{"formula": "orthorhombic bismuth trichloride (BiCl3)", "sg": "Cmc21, No. 36", "xc": "HSE06+D3", "total magnetic moment [μB per formula unit]": 0.00}
{"formula": "rhombohedral Zn7In2Te9", "sg": "R3m, No. 160", "xc": "r2SCAN", "magnetic moment [μB/formula unit]": 0.00}
{"formula": "tetragonal ZnGa2SiSb4", "sg": "I-42m, No. 121", "xc": "HSE06+D3", "total magnetic moment [μB/formula unit]": 0.00}
{"formula": "PtSc6Cl10", "sg": "P-1", "xc": "HSEsol", "total magnetic moment [μB/formula unit]": 0.00}
{"formula": "Hf2GaSi", "sg": "P21/m", "xc": "r2SCAN", "magnetic moment [μB/formula unit]": 0.00}
{"formula": "trigonal La2GdPb9", "sg": "P-3m1, No. 164", "xc": "r2SCAN", "remark": "another spin order may be lower", "net moment [μB/formula unit]": 7.13}
{"formula": "hexagonal Mo4ReP5", "sg": "P-6m2, No. 187", "xc": "r2SCAN", "total spin moment [μB/formula unit]": 0.00}
{"formula": "K5Br4Cl", "sg": "R-3m", "xc": "r2SCAN+rVV10", "net magnetic moment [μB/formula unit]": 0.00}
{"formula": "trigonal WBTe3", "sg": "P-3m1, No. 164", "xc": "r2SCAN+D4", "magnetic moment [μB per formula unit]": 0.00}
{"formula": "monoclinic CaSn7(SCN)8F8", "sg": "Cm, No. 8", "xc": "r2SCAN+rVV10", "magnetic moment [μB per formula unit]": 0.00}
{"formula": "monoclinic Cu2VO3(PO4)", "sg": "Cm, No. 8", "xc": "PBEsol", "net magnetic moment [μB per formula unit]": 0.00}
{"formula": "monoclinic LiLuSi2O6", "sg": "C2/c, No. 15", "xc": "r2SCAN", "total magnetic moment per formula unit [μB]": 0.00}